HSE06 predicts that amorphous Sb24Te76 (remark: a learned potential made the glass) has a calculated energy gap excluding band tails of 1.044 eV. HSE06 predicts that amorphous Ge28Si17Sb8Te17.9S29.1 (at.%) (remark: a learned potential made the glass) has a calculated energy gap excluding band tails of 1.779 eV. r²SCAN+D3 gives amorphous Ge20S53.6Se26.4 (remark: a learned potential made the glass) a calculated energy gap excluding band tails of 2.165 eV.